At the r2SCAN + SOC level, Hg$_2$CdTe$_2$S in Cmc2$_1$, no. 36 (remark: The undoped crystal's own electrons and holes change the coefficient by 10 μV/K or more up to 10¹⁸ per cm³ at 300 K, up to 10¹⁹ at 600 K and up to 10²⁰ at 900 K, and the second set's often at heavier doping and lower temperature too. Those values, of which some even have their sign reversed, hang on the gap, and on giving electrons and holes the same relaxation time. r2SCAN usually makes a gap too narrow. HSE06 gives these bands a gap of 0.47 eV) shows an intrinsic charge-carrier density (n$_i$, 300 K) of 1.6e+17 per cm³, an intrinsic charge-carrier density (n$_i$, 600 K) of 1.4e+18 per cm³ and an intrinsic charge-carrier density (n$_i$, 900 K) of 4.5e+18 per cm³.
According to r2SCAN, Ca$_2$AgAl$_3$ intermetallic in P6$_3$/mmc, no. 194 has an absorption cross section per unit volume of a small sphere in water from 400 to 700 nm of 17 μm²/μm³ and an absorption cross section per unit volume of a small sphere in water from 700 to 1350 nm of 5.0 μm²/μm³.